Crystal & Symmetry & System & Functional & Remark & Result \\
\hline
SrCoP & P4/nmm & - & r2SCAN+rVV10 & - & K0 43 GPa \\
Rb4GaBr5 & I4 & on the lattice of K4GaBr5 & r²SCAN & - & lowest optical-branch frequency at the BZ center (negative for an imaginary mode) 32.56 cm^-1 \\
La3Si3Cl2 & C2/m & - & r2SCAN+rVV10 & - & imaginary part of the interband dielectric function at 3 eV 9.3; imaginary part of the interband dielectric function at 5 eV 5.8 \\
Sr2CaRh3O8 & R3m & - & HSE06 & - & calculated electronic band gap 0.23 eV \\
ordered Hf0.5Ti0.5Zr2Si2 & P4/m & biaxially strained by -1% in the (001) plane & HSE06 & - & volume 17.8 Å³/atom \\
gallium monosulfide (GaS) & R-3m & +2.25% [11-20]/[0001] shear strain & r2SCAN+D3(BJ) & - & lowest optical-branch frequency at the BZ center (negative for an imaginary mode) 75.41 cm^-1 \\
CaSn5 & P6/mmm & - & r²SCAN & - & Sn 5s PDOS per atom integrated over occupied states 1.6; centroid of the occupied Sn 5s PDOS (EF = 0) -6.81 eV; Sn 5p PDOS per atom integrated over occupied states 2.6; centroid of the occupied Sn 5p PDOS (EF = 0) -3.07 eV \\
WOF3 & P212121 & - & r2SCAN+U & - & convex hull distance ΔE_hull 0.0 meV per atom; ρ 6.52 g/cc \\
Sr2BiNiO6 & P21/c & - & HSE06 & - & calculated minimum direct band gap 1.51 eV \\
Ag(110) [Fm-3m]/Sb2TeSe2(0001) [R3m] interface & - & - & r2SCAN+rVV10 with HSE06 band edges & this method failed a lab check: a barrier's change between two metals on one substrate & EF − Ev at the interface 0.727 eV \\
C12H9ClN2O4 & P-1 & - & r2SCAN+rVV10 & - & nearest-neighbour H–N distance 1.02 Å; nearest-neighbour C–H distance 1.08 Å; nearest-neighbour C–N distance 1.32 Å; dNN(C–C) 1.36 Å; nearest-neighbour O–Cl distance 1.44 Å \\
Dy3NS3 & Pnma & - & r²SCAN & - & αe 1.43; electron polaron binding energy Ep 59 meV; electron-polaron mass m_pol 0.67 m_e; Frohlich coupling strength for holes 2.03; polaron binding energy for holes 87 meV; effective longitudinal optical phonon frequency 41 meV \\
MgGa2SnN4 & Pc & - & r2SCANh & - & magnetization M 0.00 μB per atom \\
wurtzite beryllium monoxide & P63mc & interstitial Au diffusion, charge state -1 & HSE06 & In r2SCAN a form with the displaced host atom further from the guest, or the host further rearranged, lies up to 0.3 eV below the lowest compact form & migration energy for two-dimensional diffusion in the (0 0 1) plane 1.28 eV \\
Ba4In2O7 & Cmcm & - & HSE06 & - & high-frequency dielectric constant 3.83; optical refractive index 1.96; double refraction 0.005; sub-bandgap reflectance 0.105; electronic polarizability 28.1 Å³ per formula unit \\
LaPt3P & P4mm & - & r²SCAN & - & imaginary part of the interband dielectric function at 0.5 eV 49; imaginary part of the interband dielectric function at 0.75 eV 57; imaginary part of the interband dielectric function at 1 eV 42; imaginary part of the interband dielectric function at 1.25 eV 34; imaginary part of the interband dielectric function at 1.5 eV 27; imaginary part of the interband dielectric function at 2 eV 15 \\
IrPtSn4 & P4/mmm & +1.6% biaxial strain in the (001) plane, other dimensions held & r²SCAN & - & average nearest-neighbor distance ⟨dNN⟩ 2.796 Å; smallest first-neighbour distance of iridium 2.791 Å; maximum first-shell Ir–neighbour separation r_max 2.791 Å \\
digallium pentatelluride (Ga2Te5) & Cmc21 & - & r²SCAN & - & na 4.205; refractive index for light polarized along the b axis 3.157; n (E ∥ c) 3.366 \\
amorphous Hf55Zr45 oxide & - & - & r2SCAN+rVV10 & a learned potential made the glass & Cahill minimum lattice thermal conductivity at 300 K 0.97 W/mK; high-temperature limit of the Cahill-Pohl minimum thermal conductivity 1.1 W/mK; longitudinal elastic wave speed 5.19 km/s; transverse sound velocity 2.71 km/s \\
Gd7O12 & R-3 & - & r²SCAN & - & C11 199 GPa; C12 122 GPa; C13 94.9 GPa; C33 221 GPa; C44 29.9 GPa; C14 1.8 GPa \\
Sc6Ni2Cu & Immm & - & r²SCAN & - & dNN(Ni–Ni) 2.27 Å; nearest-neighbour Sc–Ni distance 2.55 Å; nearest-neighbour Sc–Cu distance 2.76 Å \\
HfPdSi & Pnma & mobile holes (h⁺) & r2SCAN with spin–orbit coupling & The undoped crystal's own electrons and holes change the coefficient by 10 μV/K or more up to 10²⁰ per cm³ at 300 K, up to 10²¹ at 600 K and up to 10²¹ at 900 K, and the second set's often at heavier doping and lower temperature too. Those values, of which some even have their sign reversed, hang on the overlap, and on giving electrons and holes the same relaxation time. HSE06 gives these bands no gap & Seebeck coefficient α for a doping density of 1e+18/cm³ at 300 K -1 μV K⁻¹; Seebeck coefficient α for a doping density of 1e+19/cm³ at 300 K 1 μV K⁻¹; Seebeck coefficient α for a doping density of 1e+20/cm³ at 300 K 16 μV K⁻¹; Seebeck coefficient α for a doping density of 1e+21/cm³ at 300 K 51 μV K⁻¹ \\
Pt3Zn3Ga & R-3m & - & r²SCAN & - & imaginary part of the interband dielectric function at 0.5 eV 118; imaginary part of the interband dielectric function at 0.75 eV 98; imaginary part of the interband dielectric function at 1 eV 41; imaginary part of the interband dielectric function at 1.25 eV 21; imaginary part of the interband dielectric function at 1.5 eV 17; imaginary part of the interband dielectric function at 2 eV 11 \\
Ca4TeSI2 & P2/m & - & optB88-vdW & - & enthalpy of formation -1.69 eV/atom \\